Calculated properties

At the r2SCAN+U level, TlNiPuF6 (P-31c, no. 163) shows a volume of 18.7 Å³/atom. At the HSE06 + spin-orbit coupling level, CB electrons in K2Pt (Fm-3m, no. 225) shows a maximum PF/τ at 300 K of 12 ×10¹⁰ W/(m K² s), a maximum PF/τ at 600 K of 34 ×10¹⁰ W/(m K² s) and a maximum PF/τ at 900 K of 65 ×10¹⁰ W/(m K² s). At the r²SCAN level, KPaV2O8 (P-3m1, no. 164) shows a volume of 18.1 Å³/atom. At the r²SCAN level, amorphous Co–Fe–Zr–Nb (50 at.% Co, 21 at.% Fe, 17 at.% Zr and 12 at.% Nb) (remark: a learned potential made the glass; this method failed its lab check) shows a vibrational contribution to the thermal conductivity at 300 K of 0.75 W/m·K. At the r2SCAN shifted to the HSE06 gap level, HoPS4 (I41/acd) (remark: 4f levels left out) shows a threshold energy for direct absorption of 1 per micrometer of 3.27 eV, a calculated optical absorption onset relative to E_g of 0.07 eV, a threshold energy for direct absorption of 10 per micrometer of 4.15 eV, a direct optical absorption coefficient α at λ = 589 nm of 0.00 per μm and an ideal solar cell efficiency η (thickness L = 0.5 μm, direct absorption) of 2.2 %. According to HSE06 + spin-orbit coupling, CB electrons in LiSiBO4 (I-4, no. 82) has a thermoelectric power (TEP) at 900 K with doping of 1e+18 per cubic centimetre of -564 μV/K, a thermoelectric power (TEP) at 900 K with doping of 1e+19 per cubic centimetre of -367 μV/K and a thermoelectric power (TEP) at 900 K with doping of 1e+20 per cubic centimetre of -181 μV/K. At the r2SCAN+rVV10 level, a tetragonal ZnSnP2(100)/tetragonal BaWO4(001) stack shows a work per unit area to separate the interface into two free surfaces of 0.36 J/m^2, a d_min (film–substrate) of 3.08 Å and a dipole-induced potential shift at the interface of -0.01 eV. At the r2SCAN with HSE06 band edges level, Be on Zn's site in ZnBeGe2N4 (I-4) (in equilibrium with the phases into which the crystal would decompose) (remark: Its formation energy is below zero at every Fermi level, so either the crystal takes up this defect in bulk, or a competing phase that would limit it isn't listed) shows an E_form at the VBM (q = 0) of -0.11 eV.